Calculated properties

HSE06 predicts that monoclinic Mg$_3$LuSc$_2$N$_3$O$_3$ in C2/m, No. 12 has a cell volume (24 atoms) of 263.8 Å³.